Formula  Symmetry  Case  Theory  Film refractive index at 248 nm  Thin-film extinction coefficient (k) at λ = 248 nm
Bi4 H2 O1 Sr8  I4/mmm, no. 139  gap: G0W0, wavelength: 248, period: 100, width: 30, height: 150  r²SCAN with the gap of G0W0@r²SCAN, with independent particles  2.04  2.01